Calculated properties

## Mn<sub>3</sub>GaVSe<sub>8</sub> (manganese gallium vanadium selenide) (R3m), at 300 kelvin
r²SCAN results
median phonon MFP for thermal transport: 50 nm
median speed of heat-carrying phonons: 2.2 km/s
median heat-carrier lifetime: 19 ps

## ScSbS<sub>3</sub> (P2<sub>1</sub>/m), at 300 kelvin
r²SCAN+rVV10 results
median phonon MFP for thermal transport: 64 nm
median speed of heat-carrying phonons: 2.4 km/s
median heat-carrier lifetime: 25 ps

## TlFeSe<sub>2</sub> (thallium iron selenide) (C2/m), at 300 kelvin
r²SCAN+rVV10 results
median phonon MFP for thermal transport: 2.7 nm
median speed of heat-carrying phonons: 1.3 km/s
median heat-carrier lifetime: 2.0 ps

## AgScZrS<sub>4</sub> (silver scandium zirconium sulfide) (Imma), at 300 kelvin
r²SCAN results
median phonon MFP for thermal transport: 33 nm
median speed of heat-carrying phonons: 2.1 km/s
median heat-carrier lifetime: 14 ps

## Ba7Ge(BO3)6 (R-3), at 300 K
r²SCAN results
median phonon MFP for thermal transport: 18 nm
median speed of heat-carrying phonons: 2.0 km/s
median heat-carrier lifetime: 7.8 ps

## MnScGaS<sub>4</sub> (manganese scandium gallium sulfide) (Pnma), at 600 kelvin
r²SCAN results
median phonon MFP for thermal transport: 21 nm
median speed of heat-carrying phonons: 2.8 km/s
median heat-carrier lifetime: 6.9 ps

## Gd<sub>2</sub>O<sub>3</sub> (gadolinium oxide) (R-3c), at 600 kelvin
r²SCAN results
median phonon MFP for thermal transport: 39 nm
median speed of heat-carrying phonons: 2.6 km/s
median heat-carrier lifetime: 12 ps

## Ho6WO12 (R-3), at 600 K
r²SCAN results
median phonon MFP for thermal transport: 17 nm
median speed of heat-carrying phonons: 2.6 km/s
median heat-carrier lifetime: 6.3 ps